compound	space group	theory	result
Sr₄O₄Se₃	Pm	DFT (r2SCAN)	shear modulus 22.0 GPa; Young's modulus 57.6 GPa; Poisson ratio 0.31; density 4.44 g/cm³; hydrostatic bulk modulus 50.2 GPa; universal anisotropy index 0.86
ZnIrTi₂	P4/mmm	DFT (r2SCAN)	shear modulus 55.9 GPa; Young's modulus 152 GPa; Poisson ratio 0.36; density 9.78 g/cm³; hydrostatic bulk modulus 180 GPa; universal anisotropy index 4.1
Ta₃Ge	P4₂/n	DFT (r2SCAN)	shear modulus 83 GPa; Young's modulus 220 GPa
Rh₃Fe	P6₃/mmc	DFT (r2SCAN)	shear modulus 106 GPa; Young's modulus 277 GPa; Poisson ratio 0.31; density 11.2 g/cm³; hydrostatic bulk modulus 243 GPa; universal anisotropy index 0.33
Cu2PdTe6	P-31m	r²SCAN+rVV10	shear modulus 25.8 GPa; Young's modulus 69.2 GPa; Poisson ratio 0.34; density 7.79 g/cm³; hydrostatic bulk modulus 72.2 GPa; universal anisotropy index 1.1
CuPd₂Mn	I4/mmm	DFT (r2SCAN)	shear modulus 50.5 GPa; Young's modulus 137 GPa; Poisson ratio 0.35; density 9.79 g/cm³; hydrostatic bulk modulus 154 GPa; universal anisotropy index 3.5
ZrSrGeO₅	C2/c	r²SCAN+rVV10	shear modulus 38 GPa; Young's modulus 102 GPa
LiRbCl₂	Cmcm	DFT (r2SCAN)	shear modulus 10 GPa; Young's modulus 26 GPa
PtIrTaTi	I4̄m2	DFT (r2SCAN)	shear modulus 102 GPa; Young's modulus 270 GPa; Poisson ratio 0.32; density 16.5 g/cm³; hydrostatic bulk modulus 250 GPa; universal anisotropy index 0.73
SnInRhBa	R3m	DFT (r2SCAN)	shear modulus 24.0 GPa; Young's modulus 63.1 GPa; Poisson ratio 0.31; density 6.92 g/cm³; hydrostatic bulk modulus 53.1 GPa; universal anisotropy index 0.28
Zr₅N₂	C2/c	DFT (r2SCAN)	shear modulus 74.1 GPa; Young's modulus 192 GPa; Poisson ratio 0.29; density 6.62 g/cm³; hydrostatic bulk modulus 153 GPa; universal anisotropy index 0.70
Cu₂SiSe₃	Cc	DFT (r2SCAN)	shear modulus 32 GPa; Young's modulus 83 GPa